We ran r2SCAN+rVV10 on Ca(BF4)2 (space group C2/m) and found that its m*h,b is 4.4 m0, its hole mass mh at 8 degrees from [10−1] is 15 m0 and its hole mass mh at 20 degrees from [101] is 43 m0.
When orthorhombic Am3Si4 (space group Immm, orthorhombic) is calculated with DFT (r2SCAN), the average interband contribution to Im(ε) in the 800–2500 nm range is 20.
We ran hybrid DFT (HSE06) on tetragonal CuGaSnSe4 (space group I-4, tetragonal) ((001) biaxial strain, ε = +1%) and found that its strain perpendicular to the (001) plane is -0.891 %.
When monoclinic ordered Hf0.4Zr0.6 (space group C2/c, monoclinic) is calculated with DFT (r2SCAN), the wavelength at the reflectance minimum is 700 nm and the reflectance at the dip is 58 %.